Simulation summary

formula	space group	case	method	remark	result
Ba₂ZnSbBi	#36	-	SG4	doubtful: the gap is so narrow that the bands may be crossed or inverted	calculated band gap 0.03 eV
MnAu2Al	P63/mmc	neutral Au-on-Al antisite, 32-atom cell	HSE06	doubtful	net spin moment of the cell 35.95 μB
Al₅CoRu₅Ta	#119	-	rev-vdW-DF2	doubtful: it includes the strain energy of another functional's geometry	energy of formation -0.65 eV per atom
LiNb2S4	P-3m1	-	r2SCAN	-	density 4.29 g/cm³; energy above competing phases 29 meV/atom; cohesive energy 5.14 eV/atom; states at Fermi level 0.40 per eV per atom
AlCuMg	#107	with the lattice vectors of MgZnAl	SCAN	-	density of states within about 0.2 eV of the Fermi level 0.322 states/eV per atom
Mn₂SmSi₂	#139	-	r2SCAN	-	reflectance (450 nm) 47 %; reflectance (550 nm) 50 %; reflectance (633 nm) 45 %; reflectance (650 nm) 45 %
Ba2PdPtIn4	Amm2	-	PBEsol + spin-orbit coupling	-	phonon energy below which half of the resistivity at 77 K lies 8.3 meV
InIrGe	#62	-	r2SCAN	-	states at the Fermi level per eV per atom of its element (Ir 5d) 0.50; states at the Fermi level per eV per atom of its element (In 5s) 0.11; states at the Fermi level per eV per atom of its element (In 5p) 0.20; states at the Fermi level per eV per atom of its element (Ge 4s) 0.11; states at the Fermi level per eV per atom of its element (Ge 4p) 0.23
Fe₂NaBr₈	#2	-	r2SCAN+U+rVV10	-	energy above hull 90 meV/atom; density 3.68 g/cm³
delta′-NbN	-	300 K	r2SCAN	-	frequency below which heat is carried (50%) 182 cm-1; frequency below which heat is carried (90%) 234 cm-1
AlEu₂SbO₇	#74	-	r2SCAN	-	energy above hull 0.0 meV/atom; cohesive energy 5.54 eV/atom; density 7.05 g/cm³; formation energy with spin-orbit coupling -2.783 eV/atom
BiAlPd₂Zr₂	#122	-	HSE06 + spin-orbit coupling	-	undoped conductivity over relaxation time (600 K) 0.012 ×10¹⁸ per Ω m s; undoped conductivity over relaxation time (900 K) 0.23 ×10¹⁸ per Ω m s
KRb₅Br₆	#12	-	r2SCAN+rVV10	-	energy above hull 5 meV/atom; cohesive energy 3.14 eV/atom; density 3.33 g/cm³
SnAuAg₂S₄	#121	-	r2SCAN	-	plasma frequency 2.39 eV; rms Fermi velocity 2.64 ×10⁵ m/s; resistivity times mean free path 25.4 ×10⁻¹⁶ Ω m²; lowest plasma frequency 2.38 eV; highest plasma frequency 2.39 eV; resistivity times mean free path along best axis 24.0 ×10⁻¹⁶ Ω m²
AlBN₂	#115	+2% biaxial strain parallel to (001), zero out-of-plane strain	LDA	-	energy relative to the unstrained cell 11.96 meV/atom; mean in-plane stress, positive in tension 11.91 GPa
Mg2GaPN4	Pc	(010) surface, against: CdTe	band alignment (HSE06, as a correction to r2SCAN+rVV10)	-	barrier for electrons from CdTe by HSE06 3.28 eV; barrier for holes from CdTe by HSE06 0.03 eV; limiting barrier from CdTe by HSE06 0.03 eV
MoBr₃Cl	#12	-	HSE06	-	sizes of the largest moments within atomic spheres (Mo) 1.58 μB
Cu₂RhMg₈	#12	-	r2SCAN	-	width of hyperbolic range 0.00 eV; mean interband ε2 from 800 to 2500 nm 44
C₁₅H₁₂ClN₃O₅	#4	-	r2SCAN+rVV10	-	hole mass (along a) 1.6 m_e
Zn₄Sc₃Si₄	#71	-	PBEsol	-	density of states within about 0.4 eV of the Fermi level 0.461 states/eV per atom
Ca₃Mg₂FeC₆O₁₈	#2	-	r2SCAN+U	-	nearest neighbours (C–O) 1.28 Å; nearest neighbours (Mg–O) 2.08 Å; nearest neighbours (Fe–O) 2.09 Å; nearest neighbours (Ca–O) 2.36 Å
Pt7AlSn2	I4/mmm	-	r2SCAN	-	states at the Fermi level 0.48 per eV per atom
Rb2K2HgSb2	R-3m	-	r2SCAN+rVV10	-	mean electron mass 0.27 electron masses
In₂GeSTe₂	#107	-	HSEsol	-	calculated band gap 0.00 eV
MgMn5O9F	P1	-	r2SCAN+U	-	electron mass (at 18° from a) 1.6 m_e; electron mass (at 14° from [10−1]) 2.4 m_e; electron mass (at 15° from the normal to the ac plane) 3.6 m_e
BiSb₃Te₆	#166	substitutional vanadium on the Sb site, in the growth limit that most favours this defect	r2SCAN+rVV10 with HSE06 band edges	-	formation energy with Fermi level in mid gap 0.53 eV
Ga₄Ag₄Mg₅	#87	-	r2SCAN	-	states at the Fermi level 0.33 per eV per atom
Ni₂Na₂KO₄	#14	-	r2SCAN+U shifted to the HSE06 gap	-	refractive index at long wavelengths 1.97; electronic permittivity 3.90; refractive index at 589 nm 2.38; birefringence at long wavelengths 0.547; birefringence at 589 nm 1.298; onset of direct absorption at 1 per μm 2.26 eV
PtY₃O	#63	-	r2SCAN	-	plasma frequency 2.47 eV; rms Fermi velocity 2.73 ×10⁵ m/s; resistivity times mean free path 23.7 ×10⁻¹⁶ Ω m²; lowest plasma frequency 1.44 eV; highest plasma frequency 3.26 eV; resistivity times mean free path along best axis 14.1 ×10⁻¹⁶ Ω m²
SbTeSe	#12	300 K	r2SCAN+rVV10	-	lattice thermal conductivity (a) 0.83 W/(m K); lattice thermal conductivity (b) 1.9 W/(m K); lattice thermal conductivity (c) 0.81 W/(m K)
I4/mmm In(101) on Pm-3m SrTiO3(100)	-	-	r2SCAN+rVV10	this method failed a lab check: work of separation	work of separation 0.68 J/m²
Cu₂RhO₆Se	#15	-	r2SCAN+U	-	site moments (Cu) 0.34 μB; site moments (Rh) 0.07 μB